Calculated properties

At the PBE+D3(BJ) level, S₂SeSn₂Te₃Zr in P3m1 shows a conventional cell volume (Z = 1) of 239.2 Å³ and a volume per atom of 26.58 Å³. At the r2SCAN level, AuInNiSn in P3m1 shows a conventional cell volume (Z = 1) of 78.18 Å³. At the MACE-MPA-0 (machine-learned potential) level, HfCo2NiGe2 in P-4m2 shows a conventional cell volume of 84.52 Å³ and a number of atoms in the cell of 6. According to PBE, BaS₂Te in P-42₁m has a conventional cell volume of 220.5 Å³ and a number of atoms in the cell of 8. At the PBEsol level, Co₆NiPd in P3m1 shows a conventional cell volume (Z = 1) of 88.27 Å³. At the PET-OMat-S (machine-learned potential) level, GeNbSiZr in R3m shows a conventional cell volume (hexagonal axes, 12 atoms) of 225.9 Å³ and a volume per atom of 18.82 Å³. At the r2SCAN level, AuRh5Se8 in F-43m shows a conventional cell volume of 1135 Å³, a number of formula units Z of 4 and a volume per atom of 20.27 Å³. According to SevenNet-l3i5 (machine-learned potential), Ni₇V in Amm2 has a conventional cell volume (16 atoms) of 173.8 Å³. According to r2SCAN, CaTh3As4 in Pm-3m has a conventional cell volume of 216.9 Å³ and a number of formula units Z of 1. According to WC, SrPdAg in Imma has a conventional cell volume (12 atoms) of 252.5 Å³. According to r2SCAN, La5PbGe2O in I4/mcm has a conventional cell volume (Z = 4) of 1050 Å³. According to HSE06, chalcopyrite ZnSnAs2 in I-42d has a conventional cell volume of 408.0 Å³ and a number of atoms in the cell of 16. At the r2SCAN+rVV10 level, Br₂Cl₃IPb₃ in R3 shows a conventional cell volume (hexagonal axes) of 922.1 Å³ and a number of formula units Z of 3. According to PBEsol, GePt₃Si₂TiZr₂ in Imm2 has a conventional cell volume of 327.0 Å³ and a number of formula units Z of 2. According to LDA, dimolybdenum nitride in I4₁/amd has a conventional cell volume (12 atoms) of 139.5 Å³. According to rMS-RPBEl, LaInC in P4/nmm has a conventional cell volume (6 atoms) of 148.8 Å³.